When Pd3InSnSe2 (R-3m, #166) is calculated with PBEsol, the conventional cell volume (hexagonal axes) is 404.8 Å³ and the number of formula units Z is 3.
When GaAl5Sb6 (Cm) is calculated with PBEsol, the unit cell volume (Z = 2) is 701.3 Å³.